crystal; space group; system; method; remark; binding energy of the complex ((Ba_Hf–Sc_Hf)^{0} formed from Ba_Hf^{+} + Sc_Hf^{-}, positive if bound) [eV]
monoclinic HfO2; P2_1/c; Ba–Sc defect pair (Ba_Hf–Sc_Hf); r²SCAN; "the host may rearrange around Ba_Hf–Sc_Hf(0); the host may rearrange around Ba_Hf(+1); a lower state of Ba_Hf(+1) may be missing"; 0.94